Calculated properties

Crystal  Space group  Method  Result
LaNpCl6  P-6  r2SCAN+U  field gradient Vzz (La) -3.28 ×10²¹ V/m²; field gradient's asymmetry (La) 0.00; quadrupole coupling size (La) 16.3 MHz; highest NQR line (La) 3.50 MHz
B2Na2O10TeTm2  P2_1/c  r2SCAN meta-GGA  field gradient Vzz (Na) -1.03 ×10²¹ V/m²; field gradient's asymmetry (Na) 0.27; quadrupole coupling size (Na) 2.59 MHz; highest NQR line (Na) 1.31 MHz; field gradient Vzz (B) 2.69 ×10²¹ V/m²; field gradient's asymmetry (B) 0.42
LaMoO4  P4/nbm  r2SCAN+U  field gradient Vzz (La) 6.86 ×10²¹ V/m²; field gradient's asymmetry (La) 0.01; quadrupole coupling size (La) 34.2 MHz; highest NQR line (La) 7.32 MHz; field gradient Vzz (Mo) 2.52 ×10²¹ V/m²; field gradient's asymmetry (Mo) 0.01
MnO4Ti  P2/c  r2SCAN+U  field gradient Vzz (Mn) 0.66 ×10²¹ V/m²; field gradient's asymmetry (Mn) 0.91; quadrupole coupling size (Mn) 5.26 MHz; highest NQR line (Mn) 1.41 MHz; field gradient Vzz (Ti) -3.08 ×10²¹ V/m²; field gradient's asymmetry (Ti) 0.95